HSE run on zinc-blende Si₀.₅Ge₀.₅, pair made of a Sn dopant on a Ge site and a Si-site vacancy, an ordered alloy finished: spin magnetic moment in the +1 charge state = 1 μB, spin magnetic moment in the -1 charge state = 1 μB, spin magnetic moment in the -2 charge state = 0 μB
r²SCAN run on lanthanum yttrium scandium sulfide La₂YScS₄ [#10] (remark: metallic, and in good metals electrons carry most of the heat) finished: K/G = 1.97, longitudinal sound velocity vL = 5.52 km/s, sound velocity vT (shear mode) = 3.04 km/s, average sound speed v_avg = 3.39 km/s, ΘD = 358 K, minimal lattice thermal conductivity (k_min) = 0.81 W/(m·K)
HSE run on Ca3YNP2 [Immm], -1.5% uniaxial strain along [001] finished: calculated minimum vertical band gap = 1.691 eV
r²SCAN+rVV10 run on Cd₂GeS₄ [#121] finished: 4d orbital population per Cd atom (occupied states) = 10, centre of gravity of the occupied Cd 4d states with respect to the top of the valence band = -7.47 eV, 4s orbital population per Ge atom (occupied states) = 1.2, centre of gravity of the occupied Ge 4s states with respect to the top of the valence band = -9.93 eV, 4p orbital population per Ge atom (occupied states) = 2.2, 3p orbital population per S atom (occupied states) = 4.9
r²SCAN run on L21 Ru₂ZrSn, at 300 K finished: third-order force as a percentage of the second-order force for classical thermal displacements = 11, four-phonon scattering as a percentage of all scattering of heat-carrying phonons = 9, percentage contribution of tunneling to thermal conductivity = 1
r²SCAN+rVV10 run on La₈AsSe₄S₃ [#166] finished: N_5d(EF) of La in states/(eV·La atom) = 0.72, N_4f(EF) of La in states/(eV·La atom) = 0.16, N_4s(EF) of As in states/(eV·As atom) = 0.002, N_4p(EF) of As in states/(eV·As atom) = 0.078, N_4p(EF) of Se in states/(eV·Se atom) = 0.067, N_3p(EF) of S in states/(eV·S atom) = 0.043
r²SCAN+D4 run on cesium indium chloride CsInCl₃ [#87] finished: heat of formation = -1.77 eV per atom
r²SCAN run on melt-quenched amorphous Si–N (42.9 at.% Si and 57.1 at.% N), Au dopant on a Si site, mean over sites, Fermi level at the valence band's top, against fcc Au and Si (remark: the same calculation in HSE06 failed its lab check in oxides; a learned potential made the glass) finished: defect formation energy (q = 0) = 7.95 eV, defect formation energy (q = -1) = 8.42 eV, defect formation energy (q = -2) = 10.06 eV, defect formation energy (q = -3) = 12.04 eV
r²SCAN run on La₂CuSbS₅ [#46] finished: minimum Cu–S interatomic distance = 2.22 Å, minimum Sb–S interatomic distance = 2.48 Å, minimum La–S interatomic distance = 2.90 Å
r²SCAN+U+rVV10 run on chromium tin fluoride CrSnF₇ [#74] finished: ρ_calc = 3.89 g cm⁻³, energy relative to competing phases = 34 meV per atom
r²SCAN+rVV10 run on amorphous Zn53Ga38Hf9 oxide (remark: a learned potential made the glass) finished: optical relative permittivity ε_opt = 3.87, ε(0) = 13.2
r²SCAN run on lanthanum gallium carbide La₃GaC [#221] finished: mean atomic volume = 27.9 Å^3/atom
r²SCAN with HSE06 band edges run on pyrochlore-type scandium disilicate, Si-site vacancy (remark: further charges may be stable) finished: unpaired electron count at charge +1 = 1, unpaired electron count at charge 0 = 0.00, unpaired electron count at charge -3 = 1, unpaired electron count at charge -4 = 0.00
r²SCAN+U run on cobalt platinum fluoride CoPtF₆ [#148], at 600 K finished: third-order force as a percentage of the second-order force for classical thermal displacements = 24, four-phonon scattering as a percentage of all scattering of heat-carrying phonons = 16, percentage contribution of tunneling to thermal conductivity = 10
r²SCAN+rVV10 run on (H3O)ClO4 [P21/c] finished: electron DOS effective mass = 0.60 m0, 300 K effective density of conduction-band states NC = 1.2e+19 cm⁻³, energy of the next conduction band above the lowest one = 0.98 eV, effective mass of a hole (m*h) = 13 m0, density-of-states mass md* for holes = 19 m0, effective density of states for holes at room temperature = 2e+21 cm⁻³
r²SCAN+rVV10 run on tin selenide SnSe₃ [#1] finished: ρ_calc = 5.33 g cm⁻³, energy relative to competing phases = 17 meV per atom, cohesive energy (E_coh) = 3.21 eV per atom
vdW-DF-cx run on ordered Mg₀.₂₅Zn₀.₇₅Se [#156] finished: mean atomic volume = 24.4 Å^3/atom
r²SCAN+rVV10 run on AsSeS [P21] finished: 4s orbital population per As atom (occupied states) = 1.8, centre of gravity of the occupied As 4s states with respect to the top of the valence band = -10.74 eV, 4p orbital population per As atom (occupied states) = 2.8, 4p orbital population per Se atom (occupied states) = 4.1, centre of gravity of the occupied Se 4p states with respect to the top of the valence band = -3.07 eV, 3p orbital population per S atom (occupied states) = 4.4
GGA-PBEsol run on RhSbS [#198], (001)-oriented surface, 12.0 Å film finished: surface ionization potential = 4.88 eV
r²SCAN+rVV10 run on ordered CuGaTe₁.₅Se₀.₅ [#5] finished: mh at 21° to the (001) plane normal = 0.31 m0, mh* along b = 0.52 m0, valence-band hole effective mass at an angle of 21° to a = 0.76 m0
r²SCAN run on ordered K₁.₅Na₀.₅BO₃ [#164] finished: VB1–VB2 splitting in the spin channel of the VBM = 0.05 eV
r²SCAN run on ordered BeSn₀.₅Si₀.₅As₂ [#82] finished: largest eigenvalue of κ_lat (r2SCAN, phonon BTE, T = 300 K) = 36.95 W/(m·K)
r²SCAN run on Hf2InN [P63/mmc], (10-11) surface, ending in N over In finished: vacuum work function = 4.00 eV
r²SCAN+rVV10 run on Fm-3m LaBi(100) on Fm-3m CaO(100) finished: closest atomic contact across the interface = 2.55 Å, interface dipole (ID) = 2.08 eV